{"compound": "CsCl-type NiMn", "method": "MACE-MPA-0 (machine-learned potential)", "volume of the unit cell (Z = 1) [Å³]": 25.26}
{"compound": "NaTlO", "space_group": "C2/m", "method": "optB86b-vdW", "volume of the unit cell (Z = 4) [Å³]": 228.2}
{"compound": "inverse Heusler Fe2CoAl", "method": "r²SCAN", "volume of the unit cell [Å³]": 186.6, "number of formula units Z": 4}
{"compound": "cadmium yttrium selenide CdY4Se7", "space_group": "No. 8", "method": "r²SCAN", "volume of the unit cell (24 atoms) [Å³]": 616.5, "volume per atom [Å³]": 25.69}
{"compound": "L12 CrPd3", "space_group": "Pm-3m", "method": "r2SCAN+rVV10", "remark": "not the ground state", "volume of the unit cell (4 atoms) [Å³]": 58.45, "volume per atom [Å³]": 14.61}
{"compound": "rock-salt lead telluride", "method": "WC", "volume of the unit cell [Å³]": 267.4, "number of atoms in the cell": 8, "volume per atom [Å³]": 33.42}
{"compound": "NbCoIrSi2", "space_group": "I-4m2", "method": "PET-OMat-S (machine-learned potential)", "volume of the unit cell [Å³]": 141.4, "number of atoms in the cell": 10, "volume per atom [Å³]": 14.14}
{"compound": "Ca3V2O8", "space_group": "C2/m", "method": "PBEsol", "volume of the unit cell [Å³]": 333.0, "number of atoms in the cell": 26}
{"compound": "Sb2XeF14", "space_group": "No. 2", "method": "r2SCAN+rVV10", "volume of the unit cell (34 atoms) [Å³]": 488.9}
{"compound": "Cd4Pb2Se3STe2", "space_group": "No. 5", "method": "HSE06", "volume of the unit cell (24 atoms) [Å³]": 811.1}
{"compound": "Sr2PdPt5Al4", "space_group": "Cmmm", "method": "PET-OMat-S (machine-learned potential)", "volume of the unit cell (24 atoms) [Å³]": 446.4}
{"compound": "GeSiN2O", "space_group": "No. 9", "method": "MACE-MPA-0+D3(BJ) (machine-learned potential)", "volume of the unit cell (20 atoms) [Å³]": 257.4}
{"compound": "TiLi2Al", "space_group": "Fm-3m", "method": "PET-OMat-S (machine-learned potential)", "volume of the unit cell [Å³]": 238.0, "number of atoms in the cell": 16, "volume per atom [Å³]": 14.88}
{"compound": "cadmium orthogermanate (Cd2GeO4)", "space_group": "No. 74", "method": "HSE06", "volume of the unit cell (Z = 4) [Å³]": 353.6}
{"compound": "rock-salt SnTe", "space_group": "Fm-3m", "method": "PBEsol", "volume of the unit cell (Z = 4) [Å³]": 247.2}
{"compound": "Li2Zr(CN2)3", "space_group": "No. 167", "method": "r2SCAN+D4", "volume of the unit cell (hexagonal axes, 72 atoms) [Å³]": 821.5}
{"compound": "intermetallic WCo3", "space_group": "No. 187", "method": "rVV10", "volume of the unit cell (Z = 1) [Å³]": 50.57}
{"compound": "Zr2TiSnO8", "space_group": "I-4m2", "method": "SevenNet-0 (machine-learned potential)", "volume of the unit cell [Å³]": 317.5, "number of atoms in the cell": 24}
{"compound": "Cu2ZnGeTe2Se2", "space_group": "No. 5", "method": "r2SCAN+rVV10", "volume of the unit cell [Å³]": 384.2, "number of atoms in the cell": 16, "volume per atom [Å³]": 24.01}
{"compound": "intermetallic ZrRhPdAl", "space_group": "No. 119", "method": "r²SCAN", "volume of the unit cell (Z = 2) [Å³]": 127.8}
{"compound": "Si3Ge", "space_group": "No. 12", "method": "r²SCAN", "volume of the unit cell [Å³]": 331.6, "number of formula units Z": 4}
{"compound": "barium chlorate (Ba(ClO3)2)", "space_group": "No. 43", "method": "r²SCAN", "volume of the unit cell (72 atoms) [Å³]": 1222, "volume per atom [Å³]": 16.97}
{"compound": "GeBi4Te7", "space_group": "No. 164", "method": "rVV10", "volume of the unit cell [Å³]": 417.3, "number of atoms in the cell": 12, "volume per atom [Å³]": 34.78}
{"compound": "intermetallic Mg4Zn3Ga", "space_group": "No. 123", "method": "HSE06", "volume of the unit cell (Z = 1) [Å³]": 147.3}
{"compound": "cesium indium hydride Cs2InH5", "space_group": "No. 123", "method": "vdW-DF3-opt1", "volume of the unit cell (Z = 1) [Å³]": 167.4}
{"compound": "cesium oxide (Cs2O)", "space_group": "No. 225", "method": "PBE", "volume of the unit cell (12 atoms) [Å³]": 386.3}
{"compound": "titanium germanide Ti2Ge", "space_group": "No. 140", "method": "HSE06", "volume of the unit cell [Å³]": 191.6, "number of formula units Z": 4}
{"compound": "intermetallic GdRh6Zn3", "space_group": "No. 191", "method": "r²SCAN", "volume of the unit cell [Å³]": 160.3, "number of atoms in the cell": 10}
{"compound": "SrBe2As2", "space_group": "I4/mmm", "method": "r2SCAN+rVV10", "volume of the unit cell (10 atoms) [Å³]": 183.1}
{"compound": "hafnium scandium nitride HfSc3N4", "space_group": "No. 221", "method": "r²SCAN", "volume of the unit cell (8 atoms) [Å³]": 90.91, "volume per atom [Å³]": 11.36}
{"compound": "intermetallic Ag8Cd", "space_group": "No. 139", "method": "MACE-MPA-0 (machine-learned potential)", "volume of the unit cell [Å³]": 329.8, "number of atoms in the cell": 18}
{"compound": "titanium molybdenum nitride Ti2Mo2N3", "space_group": "No. 139", "method": "PET-OMat-S (machine-learned potential)", "volume of the unit cell [Å³]": 150.4, "number of formula units Z": 2}